DFT results

When V_{Ba} in BaAl2O(BO3)2 (space group R32, rhombohedral) is calculated with DD-RSH-CAM (remark: further charges may be stable), the double acceptor level (-1/-2) above Ev is 3.48 eV and the double acceptor level (-1/-2) below Ec is 5.77 eV. We ran r2SCAN+rVV10 with HSE06 band edges on As_{Te} in InGa2Te3 (space group C2/m, monoclinic) (site 4i at 0.16 0 0.69) and found that its acceptor level (0/-1) above Ev is 0.09 eV and its acceptor level (0/-1) below Ec is 1.53 eV.